First-principles data

HSE06 run on AuSn2 (R-3m) (remark: doubtful) finished: cell volume V (hexagonal axes) = 227.1 Å³, number of atoms in the cell = 9
PBEsol run on fluorite cadmium difluoride finished: cell volume V = 155.4 Å³, number of formula units Z = 4
r2SCAN run on Ba2Pt3O8 (C2/m) finished: cell volume V (Z = 2) = 399.1 Å³
r2SCAN run on Sr2IrSi (Pnma) finished: cell volume V = 444.5 Å³, number of formula units Z = 4, volume per atom = 27.78 Å³
PBEsol run on PbCdSn2Se4 (P2/m) finished: cell volume V = 207.1 Å³, number of formula units Z = 1, volume per atom = 25.89 Å³
r2SCAN run on Mg3PdZn8 (R3m) finished: cell volume V (hexagonal axes, Z = 3) = 550.1 Å³
r2SCAN run on Li4SrYb2P4 (Immm) finished: cell volume V = 402.4 Å³, number of atoms in the cell = 22
r2SCAN+rVV10 run on C6H16Br4Cu2N2 (P21/c) finished: cell volume V (Z = 2) = 649.2 Å³
r2SCAN run on epsilon-Cu3Sn (Pmmn) finished: cell volume V = 112.5 Å³, number of formula units Z = 2
PBE run on anatase-type tin(IV) oxide finished: cell volume V = 175.7 Å³, number of formula units Z = 4, volume per atom = 14.64 Å³
r2SCAN run on RbGa(SeO4)2 (P321) finished: cell volume V (Z = 1) = 188.2 Å³, volume per atom = 15.68 Å³
PBEsol run on Nb3V3C4 (Amm2) finished: cell volume V (20 atoms) = 211.7 Å³
BEEF-vdW run on TiWV2C4 (C2/m) finished: cell volume V = 154.5 Å³, number of atoms in the cell = 16, volume per atom = 9.654 Å³
HSE06 run on barium disulfide (Immm) finished: cell volume V = 182.9 Å³, number of formula units Z = 2
r2SCAN+rVV10 run on (H6IO6)(HSO4) (P-1) finished: cell volume V = 372.4 Å³, number of formula units Z = 2
MACE-MPA-0+D3(BJ) (machine-learned potential) run on MoSeTe (P-6m2) finished: cell volume V = 133.6 Å³, number of atoms in the cell = 6, volume per atom = 22.26 Å³